Calculated properties

| Crystal | Space group | System | Method | Remark | E − E(FM start) [meV per Co atom] |
|---|---|---|---|---|---|
| rhombohedral Sc4Co2PdZn | R-3m | AFM stacking of FM (10-10) layers | r2SCAN meta-GGA | doubtful: it includes the strain energy of another functional's geometry | 32.01 |